We ran GFN1-xTB (tight binding) on VNb9 intermetallic (P4/mmm) and found that its volume is 18 Å³ per atom.